Simulation summary

At the r2SCAN level, Y3Co2 [No. 58] shows an average volume of yttrium atoms by Bader partitioning of 20.8 Å³ and an average volume of cobalt atoms by Bader partitioning of 26.8 Å³.

According to r2SCAN, AgPdSnS4 [No. 74] has an average volume of silver atoms by Bader partitioning of 22.0 Å³, an average volume of palladium atoms by Bader partitioning of 15.0 Å³, an average volume of tin atoms by Bader partitioning of 15.0 Å³ and an average volume of sulfur atoms by Bader partitioning of 23.4 Å³.

According to r²SCAN+rVV10, TaOBr2 [No. 12] has an average volume of tantalum atoms by Bader partitioning of 12.1 Å³, an average volume of oxygen atoms by Bader partitioning of 14.3 Å³ and an average volume of bromine atoms by Bader partitioning of 32.0 Å³.

According to r²SCAN+U, Na2Ni(CO3)(SO4) [No. 11] has an average volume of sodium atoms by Bader partitioning of 8.7 Å³, an average volume of nickel atoms by Bader partitioning of 9.4 Å³, an average volume of carbon atoms by Bader partitioning of 3.4 Å³, an average volume of sulfur atoms by Bader partitioning of 3.5 Å³ and an average volume of oxygen atoms by Bader partitioning of 16.1 Å³.

At the r2SCAN level, CeCr2B6 [Immm] shows an average volume of cerium atoms by Bader partitioning of 16.6 Å³, an average volume of chromium atoms by Bader partitioning of 8.6 Å³ and an average volume of boron atoms by Bader partitioning of 8.2 Å³.

According to r²SCAN+rVV10, Rb2CuVS4 [No. 70] has an average volume of rubidium atoms by Bader partitioning of 27.5 Å³, an average volume of copper atoms by Bader partitioning of 13.4 Å³, an average volume of vanadium atoms by Bader partitioning of 9.5 Å³ and an average volume of sulfur atoms by Bader partitioning of 32.3 Å³.

At the r2SCAN level, Mg8CoAg2 [No. 71] shows an average volume of magnesium atoms by Bader partitioning of 8.4 Å³, an average volume of cobalt atoms by Bader partitioning of 51.7 Å³ and an average volume of silver atoms by Bader partitioning of 47.5 Å³.

According to r2SCAN, NdScSi [No. 139] has an average volume of neodymium atoms by Bader partitioning of 23.9 Å³, an average volume of scandium atoms by Bader partitioning of 15.0 Å³ and an average volume of silicon atoms by Bader partitioning of 33.9 Å³.